When the (101) surface of Ti4N5 in I4/m (ending in N over Ti, N and Ti) is calculated with DFT (r2SCAN), the work function is 3.90 eV.

When a (1 0 0)-oriented surface of TmNiBi in F-43m (terminated by half a plane of Ni over TmBi) is calculated with DFT (r2SCAN), the work function is 3.42 eV.

When the (0 0 1) face of Ni₂NdSi₂ in #139 (Nd-terminated, with Si beneath) is calculated with DFT (r2SCAN), the work function is 2.62 eV.

We ran r2SCAN+rVV10 on a (2 0 1)-oriented surface of ZrRhCu<sub>2</sub> in Pmmn and found that its work function is 4.42 eV.

When a (1 0 1)-oriented surface of LaIrAs in I4<sub>1</sub>md (terminated by La over As) is calculated with DFT (r2SCAN), the work function is 2.67 eV.

When a (1 1 0)-oriented surface of YbIr in Pm-3m (9.3-Å-thick slab) is calculated with N12 (remark: doubtful: this method may have relaxed the cell to another structure than the given one), the work function is 2.45 eV.

When a (0001)-oriented surface of Hf<sub>8</sub>C<sub>4</sub>N in R-3m (terminated by N over 4 Hf) is calculated with DFT (r2SCAN), the work function is 4.65 eV.

We ran DFT (r2SCAN) on a (10-10)-oriented surface of CaNiAl<sub>9</sub> in P6<sub>3</sub>/mmc (terminated by 2 Ca over Al) and found that its work function is 3.01 eV.

We ran DFT (r2SCAN) on a (0 0 1)-oriented surface of Y<sub>3</sub>Pd<sub>2</sub>Si<sub>3</sub> in Cmcm (terminated by YSi over Y) and found that its work function is 3.38 eV.

We ran DFT (r2SCAN) on a (1 3 1)-oriented surface of Sn<sub>5</sub>Te<sub>6</sub> in C2/m and found that its work function is 4.71 eV.

When a (01-12)-oriented surface of V<sub>2</sub>Fe<sub>3</sub>Ge<sub>2</sub> in R3m (terminated by half a plane of Fe over 2 Ge) is calculated with DFT (r2SCAN), the work function is 4.76 eV.

We ran DFT (r2SCAN) on a (0 0 1)-oriented surface of Sr<sub>3</sub>TiRuO<sub>7</sub> in I4mm (terminated by O over Sr) and found that its work function is 2.25 eV.